DFT results

monoclinic Y₂MnO₂Se₂ [C2/m]
functional: r2SCAN
electron effective mass m*: 1.30 m_e

trigonal Ca₂PbI₆ [P3̄1m]
functional: vdW-DF3-opt2
V/N: 40.6 Å³/atom

orthorhombic Li₂B₂S₅ [Cmcm]
functional: r2SCAN
square root of the per-axis mean-square displacement (MSD) of Li at 298 K: 0.175 Å
square root of the per-axis mean-square displacement (MSD) of B at 298 K: 0.133 Å
square root of the per-axis mean-square displacement (MSD) of S at 298 K: 0.141 Å

a-In₀.₂Ge₀.₁₄Se₀.₅S₀.₁₆
functional: r2SCAN+rVV10
remark: a learned potential made the glass
harmonic specific heat at 500 K: 0.313 kJ/(kg K)
harmonic specific heat at 600 K: 0.316 kJ/(kg K)